First-principles data

Within DFT-r2SCAN, ScAg$_7$ (space group No. 225) is found to have a heat of formation of -0.01 eV atom⁻¹.

SrCu2F6 (space group P21/c) was studied in DFT-r2SCAN, where its heat of formation equals -2.63 eV atom⁻¹.

Hf$_4$Ti$_3$CN$_6$ (space group No. 160) was studied in PET-OMAD-S (machine-learned potential), where its heat of formation equals -1.81 eV atom⁻¹.

Within DFT-HSE06, Co$_6$HfGe$_4$ (space group No. 187) is found to have a heat of formation of -0.02 eV atom⁻¹.